Calculations on CdZn2Se2Te (No. 156) with PET-OMat-S (machine-learned potential) yield a cell volume V of 165.7 Å³ and a number of atoms in the cell of 6. Calculations on B4As3Sb (No. 8) with GFN1-xTB (tight binding) yield a cell volume V of 221.2 Å³ and a number of atoms in the cell of 16. With SevenNet-0 (machine-learned potential), we obtain for Zr2Ag2Ga3Sn (No. 69) (remark: doubtful: it relaxed to a cell whose proportions differ from the given one's by over 8%) a cell volume V (32 atoms) of 607.8 Å³ and a volume per atom of 19.00 Å³. With PBE, we obtain for Ni3In2S2 (R-3m) a cell volume V (hexagonal axes) of 352.2 Å³, a number of formula units Z of 3 and a volume per atom of 16.77 Å³. Calculations on Ba2NiRuO6 (No. 164) with r2SCAN yield a cell volume V (Z = 3) of 391.8 Å³. With r2SCAN, we obtain for A15 Ti3Hg (Pm-3n) a cell volume V (8 atoms) of 138.1 Å³. Calculations on Ce2Rh3Si5 (No. 72) with r2SCAN yield a cell volume V of 676.4 Å³ and a number of formula units Z of 4. With r2SCAN+rVV10, we obtain for ordered TlAgTe0.5S0.5 (No. 11) a cell volume V (12 atoms) of 306.5 Å³ and a volume per atom of 25.54 Å³. With r2SCAN+rVV10, we obtain for Sn2Ge9Si4 (No. 20) a cell volume V (60 atoms) of 1416 Å³ and a volume per atom of 23.60 Å³. With r2SCAN, we obtain for AgGa2Al (R3m) a cell volume V (hexagonal axes) of 203.0 Å³ and a number of formula units Z of 3. With r2SCAN, we obtain for Ti3Sn7O20 (No. 65) a cell volume V of 695.4 Å³ and a number of formula units Z of 2. Calculations on PbCa2F6 (No. 164) with PET-MAD-S 1.6+D3(BJ) (machine-learned potential) yield a cell volume V (9 atoms) of 131.9 Å³. Calculations on HgCdSnSe2S2 (No. 5) with PBEsol yield a cell volume V (Z = 2) of 377.2 Å³. Calculations on FeP5O15 (P21/m) with r2SCAN+U+rVV10 yield a cell volume V of 585.9 Å³ and a number of formula units Z of 2. Calculations on ZrO2 (No. 12) with PET-OMat-S (machine-learned potential) yield a cell volume V (18 atoms) of 272.9 Å³. Calculations on Ti2Mo3Al5 (No. 82) with r2SCAN yield a cell volume V (40 atoms) of 616.8 Å³. Calculations on CaAl2Si2O8 (No. 4) with r2SCAN yield a cell volume V of 332.0 Å³ and a number of atoms in the cell of 26. Calculations on HgS (No. 160) with r2SCAN yield a cell volume V (hexagonal axes, 36 atoms) of 942.7 Å³. With r2SCAN, we obtain for CsIn4As2 (No. 139) a cell volume V of 474.6 Å³ and a number of atoms in the cell of 14. With HSE06, we obtain for Ca3La(CN2)2F5 (Cm) a cell volume V of 393.9 Å³, a number of formula units Z of 2 and a volume per atom of 13.13 Å³. With HSE06, we obtain for YC2 (No. 15) a cell volume V of 167.6 Å³, a number of atoms in the cell of 12 and a volume per atom of 13.97 Å³. Calculations on SiC (No. 44) with MACE-MPA-0 (machine-learned potential) yield a cell volume V (8 atoms) of 91.29 Å³. Calculations on ordered Ba0.5Ca0.5TiO3 (No. 99) with PBE yield a cell volume V (10 atoms) of 130.4 Å³. With PBEsol, we obtain for ordered Si0.5Sn0.5 (No. 160) a cell volume V (hexagonal axes, 42 atoms) of 1124 Å³ and a volume per atom of 26.75 Å³.